First-principles data

At the r2SCAN level, Ba4 Ga4 Pt1 in No. 137 shows a mean net atomic charge of Ba from Bader analysis of 1.08 e, a mean net atomic charge of Pt from Bader analysis of -1.43 e and a mean net atomic charge of Ga from Bader analysis of -0.72 e.
According to r2SCAN, Al6 Ni6 Sc1 in No. 71 has a mean net atomic charge of Sc from Bader analysis of 1.52 e, a mean net atomic charge of Ni from Bader analysis of -1.63 e and a mean net atomic charge of Al from Bader analysis of 1.38 e.
At the r²SCAN+rVV10 level, InGeAsS in P3m1 shows a mean net atomic charge of In from Bader analysis of 1.00 e, a mean net atomic charge of Ge from Bader analysis of 0.19 e, a mean net atomic charge of As from Bader analysis of -0.29 e and a mean net atomic charge of S from Bader analysis of -0.90 e.
According to r²SCAN+rVV10, Au3 Li1 Te4 Ti1 in No. 215 has a mean net atomic charge of Li from Bader analysis of 0.89 e, a mean net atomic charge of Au from Bader analysis of -0.37 e, a mean net atomic charge of Ti from Bader analysis of 1.49 e and a mean net atomic charge of Te from Bader analysis of -0.32 e.
According to r2SCAN, Au1 Hf1 N1 Zr1 in No. 63 has a mean net atomic charge of Hf from Bader analysis of 1.80 e, a mean net atomic charge of Zr from Bader analysis of 1.53 e, a mean net atomic charge of Au from Bader analysis of -1.33 e and a mean net atomic charge of N from Bader analysis of -2.00 e.
At the r2SCAN level, BaPd4P2 in Cmmm shows a mean net atomic charge of Ba from Bader analysis of 1.38 e, a mean net atomic charge of Pd from Bader analysis of -0.15 e and a mean net atomic charge of P from Bader analysis of -0.38 e.
According to r2SCAN, Fe1 Ga1 Pd6 in No. 123 has a mean net atomic charge of Fe from Bader analysis of 0.86 e, a mean net atomic charge of Pd from Bader analysis of -0.26 e and a mean net atomic charge of Ga from Bader analysis of 0.68 e.
At the r2SCAN level, Fe5 Ti3 in No. 123 shows a mean net atomic charge of Ti from Bader analysis of 1.20 e and a mean net atomic charge of Fe from Bader analysis of -0.72 e.
At the r2SCAN level, Ca3 Ge1 Pt3 in No. 12 shows a mean net atomic charge of Ca from Bader analysis of 1.39 e, a mean net atomic charge of Pt from Bader analysis of -1.45 e and a mean net atomic charge of Ge from Bader analysis of 0.18 e.
According to r²SCAN+rVV10, Mo2 Se2 Ta1 Te4 in No. 160 has a mean net atomic charge of Ta from Bader analysis of 1.65 e, a mean net atomic charge of Mo from Bader analysis of 0.67 e, a mean net atomic charge of Te from Bader analysis of -0.32 e and a mean net atomic charge of Se from Bader analysis of -0.86 e.
At the r²SCAN+U level, Co1 Gd1 Na1 O6 W1 in No. 4 shows a mean net atomic charge of Na from Bader analysis of 0.89 e, a mean net atomic charge of Gd from Bader analysis of 2.18 e, a mean net atomic charge of Co from Bader analysis of 1.45 e, a mean net atomic charge of W from Bader analysis of 3.16 e and a mean net atomic charge of O from Bader analysis of -1.28 e.
At the r2SCAN level, Ba1 Ge2 Pd5 in No. 71 shows a mean net atomic charge of Ba from Bader analysis of 1.28 e, a mean net atomic charge of Pd from Bader analysis of -0.36 e and a mean net atomic charge of Ge from Bader analysis of 0.25 e.
At the r²SCAN+rVV10 level, Tl5AgI6 in C2/m shows a mean net atomic charge of Tl from Bader analysis of 0.58 e, a mean net atomic charge of Ag from Bader analysis of 0.42 e and a mean net atomic charge of I from Bader analysis of -0.55 e.
According to r2SCAN, Au3 Pd12 Sb1 in No. 123 has a mean net atomic charge of Pd from Bader analysis of -0.02 e, a mean net atomic charge of Au from Bader analysis of -0.17 e and a mean net atomic charge of Sb from Bader analysis of 0.72 e.
At the r²SCAN+rVV10 level, I4 In1 K1 Mg1 in No. 11 shows a mean net atomic charge of K from Bader analysis of 0.85 e, a mean net atomic charge of Mg from Bader analysis of 1.65 e, a mean net atomic charge of In from Bader analysis of 0.66 e and a mean net atomic charge of I from Bader analysis of -0.79 e.
At the r2SCAN level, Mg2 Ni3 Si2 in No. 51 shows a mean net atomic charge of Mg from Bader analysis of 1.61 e, a mean net atomic charge of Ni from Bader analysis of -0.80 e and a mean net atomic charge of Si from Bader analysis of -0.41 e.
At the r2SCAN level, Cr1 Hf3 Pt12 in No. 123 shows a mean net atomic charge of Hf from Bader analysis of 2.00 e, a mean net atomic charge of Cr from Bader analysis of 1.14 e and a mean net atomic charge of Pt from Bader analysis of -0.59 e.
At the r²SCAN+U+rVV10 level, Ag1 Br5 Co1 Rb1 in No. 15 shows a mean net atomic charge of Rb from Bader analysis of 0.86 e, a mean net atomic charge of Ag from Bader analysis of 0.67 e, a mean net atomic charge of Co from Bader analysis of 1.09 e and a mean net atomic charge of Br from Bader analysis of -0.52 e.
According to r²SCAN+U, La2 Mg1 Mo1 O6 in No. 2 has a mean net atomic charge of La from Bader analysis of 2.13 e, a mean net atomic charge of Mg from Bader analysis of 1.76 e, a mean net atomic charge of Mo from Bader analysis of 2.30 e and a mean net atomic charge of O from Bader analysis of -1.39 e.
At the r2SCAN level, Al3 Au2 Sr3 in No. 63 shows a mean net atomic charge of Sr from Bader analysis of 1.32 e, a mean net atomic charge of Au from Bader analysis of -2.65 e and a mean net atomic charge of Al from Bader analysis of 0.45 e.
At the r²SCAN+rVV10 level, YSnTe in P4/nmm shows a mean net atomic charge of Y from Bader analysis of 1.74 e, a mean net atomic charge of Sn from Bader analysis of -0.53 e and a mean net atomic charge of Te from Bader analysis of -1.21 e.
According to r2SCAN, Ca4IrSn8 in Pmm2 has a mean net atomic charge of Ca from Bader analysis of 1.35 e, a mean net atomic charge of Ir from Bader analysis of -1.52 e and a mean net atomic charge of Sn from Bader analysis of -0.49 e.
According to r2SCAN, Sr2CaMoO6 in Fm-3m has a mean net atomic charge of Sr from Bader analysis of 1.67 e, a mean net atomic charge of Ca from Bader analysis of 1.54 e, a mean net atomic charge of Mo from Bader analysis of 2.92 e and a mean net atomic charge of O from Bader analysis of -1.30 e.
According to r2SCAN, Cs2 Cu3 F12 Zn1 in No. 166 has a mean net atomic charge of Cs from Bader analysis of 0.95 e, a mean net atomic charge of Cu from Bader analysis of 1.67 e, a mean net atomic charge of Zn from Bader analysis of 1.55 e and a mean net atomic charge of F from Bader analysis of -0.71 e.